| Formula | Symmetry | System | Method | Remark | Result |
|---|---|---|---|---|---|
| Rh3Bi | Pm-3m | - | r2SCAN meta-GGA | - | mean net atomic charge of Rh from Bader analysis -0.24 e; mean net atomic charge of Bi from Bader analysis 0.73 e |
| GeSe2S | P21/c | - | HSE06 with spin-orbit coupling | - | calculated E_gap 2.5 eV |
| YMgZn2Ga2 | P-3m1 | - | r2SCAN meta-GGA | - | R(450 nm) 60 %; R(550 nm) 56 %; R(633 nm) 53 %; R(650 nm) 53 % |
| Sr2AsH | P21/c | - | r2SCAN+rVV10 | - | mean Bader basin volume V_Bader of Sr 20.9 Å3; mean Bader basin volume V_Bader of As 45.9 Å3; mean Bader basin volume V_Bader of H 15.3 Å3 |
| Y8C3OSe3 | R-3m | - | r2SCAN meta-GGA | - | N(EF) 0.33 per eV per atom |
| Y2Mn2GeSiC | Cm | - | r2SCAN meta-GGA | - | volume per atom 17 Å³ per atom |
| Fe2Co2NiIrAl2 | P-4m2 | - | r2SCAN meta-GGA | - | N(EF) 0.37 per eV per atom |
| gallium orthovanadate | Cmcm | silicon substituting for vanadium | r2SCAN with HSE06 band edges | - | zero-phonon line for electron capture in charge state 0 3.00 eV; E_rel (e⁻ capture at q = 0) 1.03 eV; avg. phonon energy (e⁻ capture at q = 0) 72 meV; lower limit of the Huang-Rhys parameter for electron capture at q = 0 14.2; classical activation energy for non-radiative electron capture by a centre of charge 0 0.95 eV; PL peak position for radiative electron capture by the 0 charge state 1.97 eV |
| Hf2ZrN | Cmmm | - | DFT (PBEsol) | - | E_form -1.0 eV per atom |
| ferric antimonate | Cmmm | - | GW (G₀W₀@r2SCAN) | - | calculated smallest valence-to-conduction band separation at the same k-point 3.03 eV; calculated Eg (with SOC) 3.02 eV; quasi-particle pole strength at the valence band top 0.71; CBM quasiparticle weight Z 0.70 |
| CaAuAs | P63/mmc | - | r2SCAN meta-GGA | - | B0 69 GPa |
| Bi3O4Cl | P2/c | - | r2SCAN+rVV10 | - | E_form -1.4 eV per atom |
| Sr3In2P4 | Pnnm | oxygen substituting for phosphorus, site 4g at 0.24 0.57 0, in the growth that favours it most | r2SCAN+rVV10 with HSE06 band edges | - | ΔEf(q = +1) with the Fermi energy at the VBM 0.89 eV; ΔEf(q = -1) with the Fermi energy at the VBM 2.93 eV |
| Nb10C7 | C2/m | - | r2SCAN meta-GGA | - | E_form -0.6 eV per atom |
| ordered ZnS0.25Se0.5Te0.25 | Pmm2 | +2.4% shear strain between [100] and [010] | DD-PBE0 | - | calculated E_gap 2.0 eV |
| Rb2Np3ZrO12 | R-3m | - | r2SCAN+U | - | mean net atomic charge of Rb from Bader analysis 0.93 e; mean net atomic charge of Np from Bader analysis 2.88 e; mean net atomic charge of Zr from Bader analysis 2.72 e; mean net atomic charge of O from Bader analysis -1.10 e |
| Au2AsPO8 | P-4 | - | DFT (PBEsol) | - | harmonic mean of the directional hole effective masses 2.856 m₀; G_Hill 37.81 GPa; Young's modulus (Voigt–Reuss–Hill average) 92.53 GPa; maximum phonon frequency at Γ (simulation cell) 989.0 cm⁻¹; formation energy referenced to the I-4 phases of AuAsO4 and AuPO4 7.153 meV atom⁻¹; Poisson's ratio (Voigt–Reuss–Hill average) 0.224 |
| Ta2Pd9Ag | P4/mmm | - | r2SCAN meta-GGA | - | interband ε2 averaged over 800–2500 nm 26 |
| Bi2TeS5 | Cmcm | - | r2SCAN + spin-orbit coupling | The undoped crystal's own electrons and holes change the coefficient by 10 μV/K or more up to 10¹⁹ per cm³ at 600 K and up to 10²⁰ at 900 K, and the second set's often at heavier doping and lower temperature too. Those values, of which some even have their sign reversed, hang on the gap, and on giving electrons and holes the same relaxation time. r2SCAN usually makes a gap too narrow. HSE06 gives these bands a gap of 0.59 eV | intrinsic thermopower at room temperature with a scattering rate proportional to the density of states -623 μV K⁻¹; intrinsic thermopower at 600 K with a scattering rate proportional to the density of states -374 μV K⁻¹; intrinsic thermopower at 900 K with a scattering rate proportional to the density of states -272 μV K⁻¹ |
| Pt3CTe | P-3 | - | r2SCAN+rVV10 | - | magnetic moment per atom 0.0 μB/atom |
| rock-salt NaI(100)/cubic FeSi(100) heterojunction | - | - | r2SCAN+rVV10 with HSE06 band edges | - | ΔEv (NaI relative to FeSi) -1.77 eV; ΔEc (NaI relative to FeSi) 1.24 eV |
| Cs2KTlAs2 | Ibam | - | r2SCAN+rVV10 | - | 6p orbital population per Tl atom (occupied states) 1.8; 4s orbital population per As atom (occupied states) 1.7; occupied As 4s band center relative to the valence band maximum -9.34 eV; 4p orbital population per As atom (occupied states) 4.2; occupied As 4p band center relative to the valence band maximum -0.99 eV |
| potassium monouranate | I4/mmm | hydrogen interstitial defect | HSE06 hybrid DFT | - | (+1/0) thermodynamic transition level above the valence band edge 2.37 eV; (+1/0) thermodynamic transition level below the conduction band edge 1.54 eV |
| C6H2O2N2Cl2 | P-1 | - | r2SCAN+rVV10 | - | elastic constant C45 1.5 GPa; elastic constant C46 -1.0 GPa; elastic constant C56 -1.9 GPa |